Calculations on Ca2RhPt3Sn4 (P-4m2) with r2SCAN yield a total DOS at the Fermi energy calculated with SOC of 0.45 per eV per atom.

Calculations on ScNi (Cmcm) with r2SCAN yield a real part of the dielectric constant at a wavelength of 633 nm of -0.88 and an ε″(633 nm) of 19.

With r2SCAN, against HSE06's band edges, we obtain for magnesium at an interstitial site in monoclinic Al2O4Sr (P2_1) a position of the defect's donor level below E_CBM of 0.59 eV and a min(ET − EV, EC − ET) for the deepest defect level of 0.59 eV.

With r2SCAN, we obtain for rhombohedral CuIr2MgSc4 (R-3m) a V/N of 17.6 Å^3/atom.